{"formula": "Ni2IrPd", "sg": "P4/mmm", "xc": "r2SCAN", "Ni 3d partial density of states at the Fermi level per eV per Ni atom": 0.74, "Ir 5d partial density of states at the Fermi level per eV per Ir atom": 0.92, "Pd 4d partial density of states at the Fermi level per eV per Pd atom": 0.60}